Calculated properties

Th3PbC in Pm-3m, no. 221, wavelength: 450, thickness: 10 by PBEsol -> least plasma energy over polarisations 4.62 eV, reflectance at 450 nm 55 %, plasmonic quality −ε1/ε2 at 450 nm 0.18, lightness L* 80, redness a* 2, yellowness b* 3